Calculated properties

NaLuS2 [R-3m]; hybrid DFT (HSE06); computed Eg (direct) 4.34 eV; bandgap calculated with spin–orbit coupling (SOC) 3.23 eV
barium molybdenum fluoride BaMoF5 [C2/c]; hybrid DFT (HSE06); computed Eg (direct) 3.79 eV
magnesium nickel rhodium oxide Mg2Ni2RhO6 [C2/m]; hybrid DFT (HSE06); computed Eg (direct) 0.69 eV
Rb2PtH2 [R-3m]; hybrid DFT (HSE06); computed Eg (direct) 3.27 eV; bandgap calculated with spin–orbit coupling (SOC) 2.92 eV; computed lowest direct bandgap including spin-orbit interaction 2.92 eV
ordered InAs0.75P0.25 [P-43m]; r²SCAN+rVV10; computed Eg (direct) 0.35 eV
molybdenum fluoride MoF6 [Pnma]; hybrid DFT (HSE06); computed Eg (direct) 5.85 eV; bandgap calculated with spin–orbit coupling (SOC) 5.83 eV
tin tungsten fluoride SnWF6 [C2/c]; hybrid DFT (HSE06); computed Eg (direct) 2.07 eV
B11PSi2 [Cm]; hybrid DFT (HSE06); computed Eg (direct) 3.23 eV